Simulation summary

With r2SCAN+U+rVV10, we obtain for CsRb2VCl6 (P21/m) a largest spin moment within a sphere of 1.74 μB.

With r²SCAN, we obtain for tetragonal MnRh$_5$Pd$_2$ (I4/mmm) a largest spin moment within a sphere of 3.63 μB.

Calculations on tetragonal CePt$_2$Si$_2$ (P4/nmm) with r²SCAN yield a largest spin moment within a sphere of 0.86 μB.

With r2SCAN+U+rVV10, we obtain for K2TlCrBr6 (P21/c) a largest spin moment within a sphere of 2.93 μB and a best other order less best altermagnet of -0.9 meV per magnetic atom.

Calculations on monoclinic Rb$_2$CaPaTe$_4$ (P2/m) with r2SCAN+rVV10 yield a largest spin moment within a sphere of 1.06 μB.

With r²SCAN, we obtain for Na2Gd2MgSi4O12F2 (P21/c) a largest spin moment within a sphere of 6.86 μB and a best other order less best altermagnet of -0.8 meV per magnetic atom.

Calculations on tetragonal CoPt$_6$Ga (P4/mmm) with r²SCAN yield a largest spin moment within a sphere of 2.40 μB.

Calculations on triclinic Sr$_2$LaWO$_6$ (P$\bar{1}$) with r2SCAN+U yield a largest spin moment within a sphere of 0.91 μB.

With r²SCAN, we obtain for Be4MnSe5 (I-4) a largest spin moment within a sphere of 4.26 μB.

Calculations on monoclinic Y$_3$FeAg (P2$_1$/m) with r²SCAN yield a largest spin moment within a sphere of 2.54 μB.

Calculations on orthorhombic CaFeNb$_2$N$_4$ (Cmcm) with r²SCAN yield a largest spin moment within a sphere of 2.22 μB.

With r²SCAN, we obtain for VPd4Al (P4/mmm) a largest spin moment within a sphere of 1.72 μB.

Calculations on trigonal Rb$_3$Cu$_2$HgCl$_9$ (P$\bar{3}$m1) with r2SCAN+U+rVV10 yield a largest spin moment within a sphere of 0.38 μB.

With r²SCAN, we obtain for orthorhombic YbPt (Pnma) a largest spin moment within a sphere of 0.41 μB and a best other order less best altermagnet of -0.3 meV per magnetic atom.

Calculations on monoclinic plutonium (Pu) (P2$_1$/m) with r²SCAN yield a largest spin moment within a sphere of 4.97 μB.

Calculations on CuCrP2S6 (P21/c) with r2SCAN+rVV10 yield a largest spin moment within a sphere of 2.76 μB and a best other order less best altermagnet of -7.6 meV per magnetic atom.

With r2SCAN+U, we obtain for monoclinic potassium iron(III) diphosphate (KFeP$_2$O$_7$) (P2$_1$/c) a largest spin moment within a sphere of 4.06 μB, a mean spin splitting in the top 1 eV of filled states of 0.017 eV, a mean spin splitting in the bottom 1 eV of empty states of 0.00 eV and a best other order less best altermagnet of 0.1 meV per magnetic atom.

With r²SCAN, we obtain for trigonal Ca$_2$GdO$_3$ (P$\bar{3}$m1) a largest spin moment within a sphere of 6.96 μB.

Calculations on orthorhombic MgMnB$_4$ (Pbam) with r²SCAN yield a largest spin moment within a sphere of 1.71 μB and a best other order less best altermagnet of -20 meV per magnetic atom.

Calculations on trigonal BaMo(AsO$_4$)$_2$ (P$\bar{3}$) with r2SCAN+U yield a largest spin moment within a sphere of 1.15 μB.

Calculations on monoclinic Hf$_2$TiS$_4$ (C2/m) with r²SCAN yield a largest spin moment within a sphere of 0.97 μB.

Calculations on monoclinic InNpI$_6$ (C2) with r2SCAN+rVV10 yield a largest spin moment within a sphere of 3.83 μB.

Calculations on orthorhombic Hf$_2$Co$_5$B$_4$ (Fmmm) with r²SCAN yield a largest spin moment within a sphere of 0.57 μB.

Calculations on cubic gadolinium hydride oxide (GdHO) (F$\bar{4}$3m) with r²SCAN yield a largest spin moment within a sphere of 6.86 μB.